Simulation summary

According to r²SCAN with HSE06 band edges, K at the Ba position in Ba₃Zr₂O₇ (space group No. 139) (Wyckoff 4e, x = 0, y = 0, z = 0.19) has an E(0/1−) - E_VBM of 0.80 eV and an E_CBM - E(0/1−) of 3.89 eV.
At the r²SCAN+rVV10 level, Cs₂SeCl₂F₄ (space group No. 139) shows an average electron effective mass of 0.71 mₑ.